DFT results

[r2SCAN+rVV10, harmonic] khatyrkite (CuAl2): ratio of the frequencies just above and just below the lowest phonon gap in r2SCAN (1 for a gapless spectrum) = 1, r2SCAN ZPE = 39.7 meV per atom, phonon entropy at 298 K calculated with r2SCAN = 81.0 J/(mol K)